Computed values

| Crystal | Space group | Case | Theory | Remark | Calculated band gap [eV] |
|---|---|---|---|---|---|
| CrMn2I6 | C2/m | - | PBEsol+DMFT | - | 1.05 |
| Re4TaTi | F-43m, no. 216 | - | LAK | - | 0.00 |
| Ti2LaCsO6 | P4/mmm, no. 123 | - | HSE | - | 3.00 |
| Pt2FeSb | I4/mmm, no. 139 | - | HSE | doubtful: it relaxed to a cell whose proportions differ from the given one's by over 8% | 0.00 |
| Mo3Ti | Fm-3m, no. 225 | - | HSE | - | 0.00 |
| FeNb2S6 | Cm | - | r²SCAN+rVV10 | - | 1.25 |
| Mg3BN3 | P4/mmm, no. 123 | at 5 GPa | GGA-PBEsol | - | 0.17 |
| Ca4PuZr3N8 | R-3m | - | HSE | - | 1.19 |
| MnK3H5 | I4/mcm, no. 140 | - | HSE | - | 4.16 |
| PdKNaC2 | P3m1, no. 156 | - | HSE | - | 1.99 |
| BiPtCa2 | P4/mmm, no. 123 | - | r²SCAN+rVV10 | - | 0.00 |
| ScKTeSe | R3m, no. 160 | - | HSE | - | 1.64 |
| LiCdZn7GaSe8S2 | P2/m | - | HSE | - | 1.97 |
| (110)-oriented CoY3Te surface | P21/m, no. 11 | 6.9 Å film | HSE | - | 0.00 |
| Al3VO6 | C2/m | - | r²SCAN+U | - | 1.66 |
| InCu4Ti | F-43m, no. 216 | - | r²SCAN | - | 0.00 |